(110)-oriented double perovskite MoMnBa₂O₆ surface, outermost layer 2 O, subsurface Ba₂MnMoO₂ by r2SCAN+U -> displacement of surface oxygen atoms away from the middle of the slab -0.12 Å
(100)-oriented Ga₂Ca₅Sb₆ surface (space group Pbam), outermost layer Ca (out of CaGa), subsurface Ga (out of CaGa) and Sb by r2SCAN+rVV10 -> displacement of surface calcium atoms away from the middle of the slab -0.43 Å